According to GGA-PBEsol, tetragonal Ca2TeO (P4/mmm) has a cell volume of 95.91 Å³ and a number of formula units Z of 1.

At the r²SCAN0 level, chalcopyrite zinc germanium diphosphide shows a cell volume (16 atoms) of 316.3 Å³.

At the r²SCAN level, RuIr4Ga5 (P4/mmm) shows a volume of the conventional unit cell of 137.4 Å³, a number of formula units Z of 1 and a volume per atom of 13.74 Å³.

At the DFT-LDA level, orthorhombic plumbic oxide (PbO2) (Pnnm) shows a unit cell volume of 82.37 Å³ and a number of atoms in the cell of 6.

According to PBEsol+D3(BJ), orthorhombic gallium indium sulfide (GaInS3) (Cmc2_1) has a conventional cell volume of 421.4 Å³, a number of formula units Z of 4 and a volume per atom of 21.07 Å³.

According to GGA-PBE, trigonal scandium indium nitride (Sc2InN3) (P-3m1) has a unit-cell volume (12 atoms) of 144.3 Å³.

According to PET-MAD-S 1.6 (machine-learned potential), cubic scandium sesquioxide (Ia-3) has a unit cell volume of 950.1 Å³, a number of formula units Z of 16 and a volume per atom of 11.88 Å³.

At the DFT-LDA level, orthorhombic HgBrI (Cmc2_1) shows a unit cell volume (Z = 4) of 383.5 Å³.

According to r²SCAN, tetragonal iridium disulphide (IrS2) (P4_2/mnm) has a unit-cell volume (6 atoms) of 106.0 Å³.

At the GGA-PBE level, monoclinic Ag2Cu3NiSn2 intermetallic (Pm) shows a conventional cell volume (8 atoms) of 128.2 Å³ and a volume per atom of 16.03 Å³.

According to LAK, CaYS2 (P4/mmm) has a volume of the unit cell (4 atoms) of 89.27 Å³ and a volume per atom of 22.32 Å³.

At the r²SCAN+D3(BJ) level, P (Pm-3m) shows a unit cell volume (1 atom) of 14.10 Å³.

According to r²SCAN, tetragonal ScHfRu2 intermetallic (P4/mmm) has a cell volume (4 atoms) of 66.04 Å³.

According to HISS, monoclinic PbGe3Se2Te2 (Cm) has a unit cell volume of 440.5 Å³ and a number of formula units Z of 2.

At the GGA-PBE level, PtNiSi2 (Pmc21) shows a volume of the unit cell of 110.1 Å³ and a number of formula units Z of 2.

According to GGA-PBE, La5Sn4 (Cmce) has a unit-cell volume of 1216 Å³ and a number of formula units Z of 4.

According to r²SCAN+D3(BJ), C6H14Cl4CoAs2 (P21/c) has a unit-cell volume of 1260 Å³ and a number of formula units Z of 4.

According to rev-vdW-DF2, CF5NS2 (P-1) has a unit cell volume of 271.8 Å³, a number of atoms in the cell of 18 and a volume per atom of 15.10 Å³.

At the r²SCAN level, monoclinic nickel rhodium arsenide (Ni3RhAs8) (P2/m) shows a unit cell volume (Z = 1) of 199.7 Å³.

According to r²SCANh, hexagonal lithium barium phosphide (LiBaP) (P6_3/mmc) has a volume of the unit cell (6 atoms) of 153.6 Å³.

At the r²SCAN level, monoclinic magnesium dimolybdate (MgMo2O7) (P2_1/c) shows a unit cell volume (Z = 4) of 632.8 Å³.

At the GGA-PBEsol level, alpha-elemental iron shows a volume of the unit cell (2 atoms) of 21.63 Å³.

According to MACE-MPA-0 (machine-learned potential), rhombohedral Mn2Co4GaPb intermetallic (R-3m) has a conventional cell volume (hexagonal axes, 24 atoms) of 316.3 Å³ and a volume per atom of 13.18 Å³.

At the PET-OMat-S (machine-learned potential) level, orthorhombic Ta3NbPt12 intermetallic (Fmm2) shows a unit cell volume (64 atoms) of 1017 Å³ and a volume per atom of 15.89 Å³.

At the PET-OMAD-S (machine-learned potential) level, tetragonal MgNbGa2 intermetallic (P4/mmm) shows a unit cell volume (Z = 1) of 64.60 Å³.

At the r²SCAN level, monoclinic Ca5Zn4 intermetallic (P2_1/c) shows a unit-cell volume (18 atoms) of 503.5 Å³.

According to DFT-LDA, rhombohedral Al4C2Si (R3m) has a unit cell volume (hexagonal axes) of 284.3 Å³ and a number of atoms in the cell of 21.

At the r²SCAN level, monoclinic strontium selenite (SrSeO3) (P2_1/m) shows a volume of the unit cell (10 atoms) of 153.1 Å³ and a volume per atom of 15.31 Å³.

At the rev-vdW-DF2 level, Sn5Pb3Se8 (Cm) shows a unit-cell volume (32 atoms) of 890.3 Å³.

At the SOGGA11 level, CuIn3P2S2 (P-4m2) shows a conventional cell volume (Z = 1) of 191.5 Å³.

At the MS0 level, tetragonal lithium lutetium sulfide (LiLuS2) (I4_1/amd) shows a unit cell volume (Z = 4) of 307.4 Å³ and a volume per atom of 19.21 Å³.

At the GGA-PBEsol level, trigonal Cd2ZnSeTe2 (P3m1) shows a conventional cell volume of 180.9 Å³ and a number of formula units Z of 1.